DFT results

| compound | space group | case | functional | remark | result |
|---|---|---|---|---|---|
| tetragonal Ga4 Mn2 Sc1 | I4/mmm, no. 139 | - | PBEsol+DMFT | - | largest lasting moment of a d shell in the paramagnet 2.437 μB; largest instantaneous moment of a d shell 2.955 μB |
| trigonal F6 Ga1 In1 Ni1 | P312, no. 149 | - | PBEsol+DMFT | - | largest lasting moment of a d shell in the paramagnet 1.938 μB; largest instantaneous moment of a d shell 1.953 μB |
| cubic Al2 Ru1 Ti1 | F-43m, no. 216 | v_Al[0] (next to 4 Al and 4 Ti), supercell size: 32 atoms | PBEsol+DMFT | - | largest lasting moment of a d shell in the paramagnet 0.131 μB; largest instantaneous moment of a d shell 1.612 μB |
| Ru3Ni2Cu | P4mm | - | PBEsol+DMFT | - | largest lasting moment of a d shell in the paramagnet 0.265 μB; largest instantaneous moment of a d shell 1.591 μB; mass enhancement of the quasiparticles 1.430 |
| tetragonal Cu3 Nb1 Ti4 | P4/mmm, no. 123 | - | PBEsol+DMFT | - | largest lasting moment of a d shell in the paramagnet 0.601 μB; largest instantaneous moment of a d shell 1.758 μB; mass enhancement of the quasiparticles 1.418 |
| monoclinic Na2 Ni1 O4 Zn1 | P2/m, no. 10 | uniaxially strained by +1.2% along [100] | PBEsol+DMFT | - | largest lasting moment of a d shell in the paramagnet 0.285 μB; largest instantaneous moment of a d shell 1.218 μB; mass enhancement of the quasiparticles 1.241 |
| orthorhombic Bi1 Ni3 | Fmmm, no. 69 | - | PBEsol+DMFT | - | largest lasting moment of a d shell in the paramagnet 0.118 μB; largest instantaneous moment of a d shell 0.963 μB; mass enhancement of the quasiparticles 1.560 |
| orthorhombic Ni4 Pd5 | Immm, no. 71 | - | PBEsol+DMFT | - | largest lasting moment of a d shell in the paramagnet 0.719 μB; largest instantaneous moment of a d shell 1.058 μB |
| hexagonal Co7 Rh1 | P-6m2, no. 187 | Ir_Co (site 1 of 3), 1 in every 21 substituted | PBEsol+DMFT | - | largest lasting moment of a d shell in the paramagnet 0.826 μB; largest instantaneous moment of a d shell 1.636 μB |
| 1T-Nb2CS2 | P-3m1 | at 1 GPa | PBEsol+DMFT | - | largest lasting moment of a d shell in the paramagnet 0.065 μB; largest instantaneous moment of a d shell 1.660 μB; mass enhancement of the quasiparticles 1.045 |
| orthorhombic Co4 Ni1 Pd3 | Immm, no. 71 | - | PBEsol+DMFT | - | largest lasting moment of a d shell in the paramagnet 1.646 μB; largest instantaneous moment of a d shell 1.896 μB |
| rhombohedral Al2 Fe3 Ge1 | R-3m, no. 166 | - | PBEsol+DMFT | not the ground state | largest lasting moment of a d shell in the paramagnet 1.165 μB; largest instantaneous moment of a d shell 1.993 μB; mass enhancement of the quasiparticles 3.089 |